At the HSE level, BaZn2Si2O7 (Cmcm) shows a strong-absorption onset (α = 10 μm⁻¹) of 6.862 eV, a R(589 nm) of 6.017 %, an index of refraction at 589 nm of 1.650, an extinction coefficient at 589 nm of 0.000, an index of refraction at 193 nm of 1.896 and an extinction coefficient at 193 nm of 0.102.
At the PBE0 level, Pb3 Se2 Sn1 Te2 (Cm) shows a strong-absorption onset (α = 10 μm⁻¹) of 1.944 eV, a R(589 nm) of 47.57 %, an index of refraction at 589 nm of 5.366, an extinction coefficient at 589 nm of 0.644, an index of refraction at 193 nm of 0.833 and an extinction coefficient at 193 nm of 1.804.
According to HSE, Ag3 F7 Zr1 (R3m) has a strong-absorption onset (α = 10 μm⁻¹) of 4.437 eV, a R(589 nm) of 6.552 %, an index of refraction at 589 nm of 1.688, an extinction coefficient at 589 nm of 0.000, an index of refraction at 193 nm of 1.884 and an extinction coefficient at 193 nm of 0.167.
At the rev-vdW-DF2 level, Bi1 Cl4 Cu2 S2 Sb1 (Amm2) shows a strong-absorption onset (α = 10 μm⁻¹) of 1.579 eV, a R(589 nm) of 32.98 %, an index of refraction at 589 nm of 3.395, an extinction coefficient at 589 nm of 0.973, an index of refraction at 193 nm of 1.393 and an extinction coefficient at 193 nm of 1.600.
At the GGA-PBEsol level, BaSc2Te4O12 (P-1) shows a strong-absorption onset (α = 10 μm⁻¹) of 3.621 eV, a R(589 nm) of 14.79 %, an index of refraction at 589 nm of 2.250, an extinction coefficient at 589 nm of 0.000, an index of refraction at 193 nm of 1.980 and an extinction coefficient at 193 nm of 1.361.